Calculated properties

We ran HSE06 on Cl_O in Nd4Na5Si4O16F [I-4] (8g (0.11, 0.38, 0.03)) (remark: 4f levels left out) and found that its transition level above valence band (+1/-1) is 5.18 eV and its transition level below conduction band (+1/-1) is 1.15 eV.

We ran HSE06 on the Ge_Y–N_O center in cubic Y2O3 and found that its transition level above valence band (0/-2) is 4.10 eV and its transition level below conduction band (0/-2) is 1.56 eV.

When the C_O–W_Hf center in monoclinic HfO2 is calculated with r2SCAN (remark: the host may rearrange around C_O–W_Hf(+8); C_O–W_Hf(+8) may not be converged; the host may rearrange around C_O–W_Hf(+7); C_O–W_Hf(+7) may not be converged; C_O–W_Hf can rearrange into a lower defect), the transition level above valence band (+8/+7) is 0.88 eV.

We ran r2SCAN with HSE06 band edges on Li_i in Be2PN3 [Cmc21] (remark: further charges may be stable) and found that its transition level above valence band (+1/0) is 5.20 eV and its transition level below conduction band (+1/0) is 1.13 eV.

When V_In in In3YS6 [P21/m] (site multiplicity 2, Wyckoff letter e, coordinates 0.6 0.25 0.17) is calculated with r2SCAN with HSE06 band edges (remark: further charges may be stable), the transition level above valence band (+1/-3) is 1.00 eV and the transition level below conduction band (+1/-3) is 0.97 eV.

We ran DD-RSH-CAM on V_F in AlCaSiO4F [C2/c] and found that its transition level above valence band (+1/0) is 6.10 eV, its transition level below conduction band (+1/0) is 3.52 eV, its transition level above valence band (0/-1) is 6.77 eV and its transition level below conduction band (0/-1) is 2.85 eV.

When F_i in MoRb2O2F4 [Ama2] is calculated with HSE06, the transition level above valence band (+1/0) is 1.06 eV, the transition level below conduction band (+1/0) is 4.05 eV, the transition level above valence band (0/-1) is 2.79 eV and the transition level below conduction band (0/-1) is 2.32 eV.

We ran DD-RSH-CAM on V_O in Mg4Bi2O9 [P-3c1] (12g (0.03, 0.37, 0.92)) (remark: further charges may be stable) and found that its transition level above valence band (+2/+1) is 1.83 eV, its transition level below conduction band (+2/+1) is 2.17 eV, its transition level above valence band (+1/0) is 2.38 eV and its transition level below conduction band (+1/0) is 1.62 eV.

When Ga_Be in BeH4P2O4 [P41212] is calculated with r2SCAN+rVV10 with HSE06 band edges, the transition level above valence band (+1/0) is 4.50 eV, the transition level below conduction band (+1/0) is 3.02 eV, the transition level above valence band (0/-1) is 4.83 eV and the transition level below conduction band (0/-1) is 2.69 eV.

When the Sc_Zr–Si_Zr center in m-ZrO2 is calculated with r2SCAN, the transition level above valence band (0/-1) is 0.38 eV.

We ran HSE06 on H_i in WO2Cl2 [Pmc21] (remark: further charges may be stable) and found that its transition level above valence band (+1/0) is 2.44 eV and its transition level below conduction band (+1/0) is 0.76 eV.

We ran r2SCAN on the Cl_O–Ti_Ga center in β-Ga2O3 and found that its transition level above valence band (+2/+1) is 2.37 eV.

When N_Te in wurtzite CdTe [P63mc] is calculated with HSE06, the transition level above valence band (0/-1) is 0.07 eV and the transition level below conduction band (0/-1) is 1.54 eV. Measurements on CdTe (F-43m) find a defect level above the valence band of 56 meV (for N, acceptor, photoluminescence) and a defect level above the valence band of 56 meV, or 0.056 eV (for N, shallow acceptor, Te site).

We ran r2SCAN with HSE06 band edges on Ni_Bi in Bi2Sr2O2Se3 [C2/m] (remark: further charges may be stable) and found that its transition level above valence band (-1/-2) is 1.33 eV and its transition level below conduction band (-1/-2) is 0.36 eV.

We ran r2SCAN on H_i in θ-Al2O3 and found that its transition level above valence band (+1/-1) is 3.46 eV.

We ran r2SCAN with HSE06 band edges on N on S's site in Ca5SeS4 [C2/m] (site 4i at 0.2 0 0.3) and found that its transition level above valence band (+2/0) is 0.50 eV, its transition level below conduction band (+2/0) is 2.74 eV, its transition level above valence band (0/-1) is 1.18 eV and its transition level below conduction band (0/-1) is 2.06 eV.

When Mo_V in wakefieldite (VYO4) is calculated with HSE06 (remark: further charges may be stable), the transition level above valence band (+1/0) is 3.92 eV and the transition level below conduction band (+1/0) is 0.65 eV.

We ran r2SCAN with HSE06 band edges on Sn on Te's site in P2Te2O9 [Cc] (site 4a at 0.03 0.47 0.06) (remark: further charges may be stable) and found that its transition level above valence band (0/-1) is 3.21 eV, its transition level below conduction band (0/-1) is 1.86 eV, its transition level above valence band (-1/-2) is 3.27 eV and its transition level below conduction band (-1/-2) is 1.80 eV.

We ran HSE06 on the Fe_Ga–Li_i center in wurtzite GaN and found that its transition level above valence band (+1/0) is 2.00 eV and its transition level below conduction band (+1/0) is 1.19 eV.

We ran r2SCAN+rVV10 with HSE06 band edges on Se on Sb's site in cubic K3Sb [Fm-3m] and found that its transition level above valence band (+1/0) is 1.46 eV and its transition level below conduction band (+1/0) is 0.01 eV.

When B vacancy in Pb6B10O21 [P-1] (site 2i at 0.28 0.83 0.24) is calculated with r2SCAN with HSE06 band edges (remark: further charges may be stable), the transition level above valence band (+1/0) is 1.42 eV, the transition level below conduction band (+1/0) is 2.94 eV, the transition level above valence band (-2/-3) is 1.91 eV and the transition level below conduction band (-2/-3) is 2.45 eV.

When Dy_Ca in AgCaSbTe3 [P21/m] is calculated with r2SCAN+rVV10 with HSE06 band edges (remark: 4f levels left out), the transition level above valence band (+1/-1) is 1.02 eV and the transition level below conduction band (+1/-1) is 0.20 eV.

When N vacancy in BaSi6N8 [Imm2] (site 4c at 0.22 0 0.54) is calculated with r2SCAN with HSE06 band edges, the transition level above valence band (-1/-2) is 4.24 eV and the transition level below conduction band (-1/-2) is 0.28 eV.

We ran r2SCAN with HSE06 band edges on V_S in alpha-Tb2S3 (4c (0.27, 0.25, 0.2)) (remark: further charges may be stable; Its formation energy is below zero at every Fermi level, so either the crystal takes up this defect in bulk, or a competing phase that would limit it isn't listed; 4f levels left out) and found that its transition level above valence band (+2/+1) is 1.24 eV, its transition level below conduction band (+2/+1) is 0.08 eV, its transition level above valence band (+1/0) is 1.30 eV and its transition level below conduction band (+1/0) is 0.02 eV.

When V_As in Ca2BiO6As [Cmc21] is calculated with r2SCAN with HSE06 band edges (remark: further charges may be stable), the transition level above valence band (+2/+1) is 0.76 eV, the transition level below conduction band (+2/+1) is 3.77 eV, the transition level above valence band (+1/0) is 1.40 eV, the transition level below conduction band (+1/0) is 3.13 eV, the transition level above valence band (0/-2) is 1.89 eV and the transition level below conduction band (0/-2) is 2.64 eV.

We ran HSE06 on V_O in Ba2BO3Br [P-3m1] (remark: further charges may be stable) and found that its transition level above valence band (+2/+1) is 2.80 eV, its transition level below conduction band (+2/+1) is 2.09 eV, its transition level above valence band (+1/0) is 3.25 eV and its transition level below conduction band (+1/0) is 1.64 eV.

When V_Ga in Ga27As26N [P1] (site at 0.52 0.04 0.84, multiplicity 1, Wyckoff letter a) is calculated with r2SCAN with HSE06 band edges, the transition level above valence band (+1/-2) is 0.47 eV, the transition level below conduction band (+1/-2) is 0.60 eV, the transition level above valence band (-2/-3) is 0.49 eV and the transition level below conduction band (-2/-3) is 0.58 eV.

We ran HSE06 on V_Li in NbLiO2 [P63/mmc] and found that its transition level above valence band (0/-1) is 0.04 eV and its transition level below conduction band (0/-1) is 2.36 eV.

When the Ga_Si–Ga_Si center in α-quartz SiO2 is calculated with PBE0, the transition level above valence band (0/-1) is 1.82 eV and the transition level above valence band (-1/-2) is 3.78 eV.

We ran r2SCAN+rVV10 with HSE06 band edges on N_Se in Sn2P2Se6 [P21/c] (site multiplicity 4, Wyckoff letter e, coordinates 0.29 0.7 0.96) (remark: further charges may be stable) and found that its transition level above valence band (0/-1) is 0.15 eV and its transition level below conduction band (0/-1) is 1.56 eV.

We ran DD-RSH-CAM on Si_P in defect zincblende Si3P4 and found that its transition level above valence band (+1/0) is 0.48 eV and its transition level below conduction band (+1/0) is 0.44 eV.

We ran r2SCAN with HSE06 band edges on Cl_O in ordered Ga0.25Al1.75O3 [R-3] (on the 18f position with (x, y, z) = (0.0, 0.16, 0.25)) and found that its transition level above valence band (+1/0) is 5.83 eV and its transition level below conduction band (+1/0) is 1.58 eV.